Computed values

Formula & Space group & Functional & Result \\
\hline
Bi3InS6 & Cmc21 & r²SCAN+rVV10 & one-dimensional rms displacement of Bi atoms at 298 K 0.143 angstrom; one-dimensional rms displacement of In atoms at 298 K 0.119 angstrom; one-dimensional rms displacement of S atoms at 298 K 0.112 angstrom \\
In$_{3}$GaO$_{6}$ & Ia-3 & DFT-r2SCAN & one-dimensional rms displacement of In atoms at 298 K 0.062 angstrom; one-dimensional rms displacement of Ga atoms at 298 K 0.066 angstrom; one-dimensional rms displacement of O atoms at 298 K 0.073 angstrom \\